crystal	space group	functional	result
HfTi₂NiPd₃As₄	Pm	r2SCAN	convex hull distance ΔE_hull 36 meV/atom; cohesive energy of the solid 4.78 eV/atom; DOS(E_F) 0.13 per eV per atom; bare Sommerfeld coefficient 3.5 mJ/(mol K²); ρ_calc 8.65 g/cm^3; formation energy with SOC -0.759 eV/atom
La2YIr2	P4/mbm	r2SCAN	convex hull distance ΔE_hull 95 meV/atom; cohesive energy of the solid 5.93 eV/atom; DOS(E_F) 0.91 per eV per atom; bare Sommerfeld coefficient 10.65 mJ/(mol K²); ρ_calc 9.91 g/cm^3; formation energy with SOC -0.654 eV/atom
MgFeAl9	P63/mmc	r2SCAN	convex hull distance ΔE_hull 90 meV/atom; cohesive energy of the solid 3.52 eV/atom; DOS(E_F) 0.42 per eV per atom; bare Sommerfeld coefficient 11.0 mJ/(mol K²); ρ_calc 2.84 g/cm^3
Ca₇Pd₂Au₂	Imm2	r2SCAN	convex hull distance ΔE_hull 19 meV/atom; cohesive energy of the solid 3.31 eV/atom; DOS(E_F) 0.45 per eV per atom; bare Sommerfeld coefficient 11.8 mJ/(mol K²); ρ_calc 4.83 g/cm^3; formation energy with SOC -0.621 eV/atom